DFT results

| formula | symmetry | theory | unit-cell volume [Å³] | number of atoms in the cell | volume per atom [Å³] |
|---|---|---|---|---|---|
| PtWSe4 | P2/m | LDA | 124.5 | 6 | 20.75 |